Simulation summary

Within r2SCAN, the Zn_i defect in MnNi7 intermetallic (No. 225) is found to have a Δμ_tot of the cell upon incorporation of a single Zn atom of 0.73 μ_B.